First-principles data

According to r²SCAN+U+rVV10, KMn5Cl12 (P21/m) has an energy above hull of 47 meV/atom, a states at Fermi level of 0.10 per eV per atom, an unenhanced Sommerfeld coefficient of 4.1 mJ/(mol K²) and a density of 2.85 g/cm³.
At the r2SCAN level, YNi4Sb2 (P42/mnm) shows an energy above hull of 87 meV/atom, a cohesive energy of 4.39 eV/atom, a states at Fermi level of 0.65 per eV per atom, an unenhanced Sommerfeld coefficient of 10.71 mJ/(mol K²), a density of 8.37 g/cm³ and a formation energy with spin-orbit coupling of -0.409 eV/atom.
At the r2SCAN level, Ca₃Mg₇Zn₄ (#12) shows an energy above hull of 21 meV/atom, a cohesive energy of 1.87 eV/atom, a states at Fermi level of 0.58 per eV per atom, an unenhanced Sommerfeld coefficient of 19.2 mJ/(mol K²) and a density of 2.81 g/cm³.
According to r²SCAN+rVV10, Zr₂TiTe₄ (#12) has an energy above hull of 0.0 meV/atom, a cohesive energy of 4.86 eV/atom, a states at Fermi level of 0.51 per eV per atom, an unenhanced Sommerfeld coefficient of 8.40 mJ/(mol K²), a density of 6.66 g/cm³ and a formation energy with spin-orbit coupling of -1.008 eV/atom.
At the r2SCAN level, Pr₂AlGe₆ (#12) shows an energy above hull of 19 meV/atom, a states at Fermi level of 0.24 per eV per atom, an unenhanced Sommerfeld coefficient of 5.13 mJ/(mol K²) and a density of 6.39 g/cm³.
According to r2SCAN, NiRh₄Ge₂ (#166) has an energy above hull of 5 meV/atom, a cohesive energy of 5.28 eV/atom, a states at Fermi level of 0.47 per eV per atom, an unenhanced Sommerfeld coefficient of 7.77 mJ/(mol K²) and a density of 10.34 g/cm³.
According to r2SCAN, Bi₂CuRhO₆ (#14) has an energy above hull of 85 meV/atom, a cohesive energy of 4.11 eV/atom, a states at Fermi level of 0.31 per eV per atom, an unenhanced Sommerfeld coefficient of 7.2 mJ/(mol K²), a density of 9.07 g/cm³ and a formation energy with spin-orbit coupling of -0.927 eV/atom.
According to r2SCAN, La₄PdGa₁₂ (#229) has an energy above hull of 94 meV/atom, a cohesive energy of 3.80 eV/atom, a states at Fermi level of 0.26 per eV per atom, an unenhanced Sommerfeld coefficient of 10.5 mJ/(mol K²) and a density of 7.06 g/cm³.
At the r2SCAN level, Pt₅Au (#123) shows an energy above hull of 26 meV/atom, a cohesive energy of 5.28 eV/atom, a states at Fermi level of 1.23 per eV per atom, an unenhanced Sommerfeld coefficient of 17.40 mJ/(mol K²) and a density of 20.72 g/cm³.
According to r²SCAN+rVV10, CaLaBi₆ (#123) has an energy above hull of 39 meV/atom, a cohesive energy of 3.25 eV/atom, a states at Fermi level of 0.48 per eV per atom, an unenhanced Sommerfeld coefficient of 9.04 mJ/(mol K²), a density of 9.75 g/cm³ and a formation energy with spin-orbit coupling of -0.521 eV/atom.
At the r2SCAN level, AgSeF₆ (#225) shows an energy above hull of 74 meV/atom, a cohesive energy of 2.89 eV/atom, a states at Fermi level of 0.16 per eV per atom, an unenhanced Sommerfeld coefficient of 2.96 mJ/(mol K²) and a density of 3.51 g/cm³.
At the r2SCAN level, Ca₂Cu₄AlSi₃ (#115) shows an energy above hull of 25 meV/atom, a cohesive energy of 4.13 eV/atom, a states at Fermi level of 0.35 per eV per atom, an unenhanced Sommerfeld coefficient of 8.3 mJ/(mol K²) and a density of 4.55 g/cm³.
According to r2SCAN, Sr₃Pd₈Pt (#166) has an energy above hull of 0.0 meV/atom, a cohesive energy of 4.24 eV/atom, a states at Fermi level of 0.73 per eV per atom, an unenhanced Sommerfeld coefficient of 20.5 mJ/(mol K²), a density of 9.39 g/cm³ and a formation energy with spin-orbit coupling of -0.572 eV/atom.
According to r²SCAN+U, BaLaBiFeO6 (Cm) has an energy above hull of 99 meV/atom, a states at Fermi level of 0.08 per eV per atom, an unenhanced Sommerfeld coefficient of 1.8 mJ/(mol K²), a density of 7.39 g/cm³ and a formation energy with spin-orbit coupling of -2.319 eV/atom.
At the r2SCAN level, NbRhGa₂ (#123) shows an energy above hull of 72 meV/atom, a cohesive energy of 4.90 eV/atom, a states at Fermi level of 0.39 per eV per atom, an unenhanced Sommerfeld coefficient of 3.68 mJ/(mol K²) and a density of 9.32 g/cm³.
At the r2SCAN level, Ce2NiS4 (P21/m) shows an energy above hull of 62 meV/atom, a cohesive energy of 5.30 eV/atom, a states at Fermi level of 0.71 per eV per atom, an unenhanced Sommerfeld coefficient of 11.76 mJ/(mol K²) and a density of 5.35 g/cm³.
At the r2SCAN level, KIrO₃ (#201) shows an energy above hull of 0.0 meV/atom, a cohesive energy of 4.53 eV/atom, a states at Fermi level of 0.29 per eV per atom, an unenhanced Sommerfeld coefficient of 3.45 mJ/(mol K²), a density of 6.58 g/cm³ and a formation energy with spin-orbit coupling of -1.250 eV/atom. Measurements on it find a density of 6.5 g/cm³ (KSbO3 type).
According to r2SCAN, LaCu13 (Fm-3c) has an energy above hull of 0.0 meV/atom, a cohesive energy of 3.97 eV/atom, a states at Fermi level of 0.32 per eV per atom, an unenhanced Sommerfeld coefficient of 10.4 mJ/(mol K²) and a density of 8.48 g/cm³.
According to r2SCAN, ScCoIr (Imma) has an energy above hull of 95 meV/atom, a cohesive energy of 5.95 eV/atom, a states at Fermi level of 0.61 per eV per atom, an unenhanced Sommerfeld coefficient of 4.32 mJ/(mol K²), a density of 10.77 g/cm³ and a formation energy with spin-orbit coupling of -0.655 eV/atom.
According to r2SCAN, Ca2Pt4Ga3Al (P-4m2) has an energy above hull of 0.0 meV/atom, a cohesive energy of 4.90 eV/atom, a states at Fermi level of 0.41 per eV per atom, an unenhanced Sommerfeld coefficient of 9.7 mJ/(mol K²), a density of 9.85 g/cm³ and a formation energy with spin-orbit coupling of -0.976 eV/atom.
According to r2SCAN, MnAu₅Bi (#123) has an energy above hull of 77 meV/atom, a cohesive energy of 3.30 eV/atom, a states at Fermi level of 0.35 per eV per atom, an unenhanced Sommerfeld coefficient of 5.81 mJ/(mol K²), a density of 14.7 g/cm³ and a formation energy with spin-orbit coupling of -0.060 eV/atom.
At the r2SCAN level, Ca₂AgSn₃ (#8) shows an energy above hull of 80 meV/atom, a cohesive energy of 3.28 eV/atom, a states at Fermi level of 0.39 per eV per atom, an unenhanced Sommerfeld coefficient of 5.58 mJ/(mol K²), a density of 5.69 g/cm³ and a formation energy with spin-orbit coupling of -0.477 eV/atom.
At the r2SCAN level, Na₃CoMn₃S₈ (#166) shows an energy above hull of 41 meV/atom, a cohesive energy of 3.72 eV/atom, a states at Fermi level of 0.33 per eV per atom, an unenhanced Sommerfeld coefficient of 11.6 mJ/(mol K²) and a density of 3.26 g/cm³.
According to r2SCAN, HfMn5 (F-43m) has an energy above hull of 86 meV/atom, a cohesive energy of 3.76 eV/atom, a states at Fermi level of 0.67 per eV per atom, an unenhanced Sommerfeld coefficient of 9.42 mJ/(mol K²), a density of 8.71 g/cm³ and a formation energy with spin-orbit coupling of -0.011 eV/atom.